DFT results

We ran HSE06 hybrid DFT on O4 Se3 Y4 (Amm2) and found that its calculated direct band gap is 2.01 eV and its calculated SOC-corrected band gap is 2.01 eV.
When Al1 Cu2 (Fm-3m) is calculated with GGA-PBEsol, the V/N is 14.8 Å^3/atom.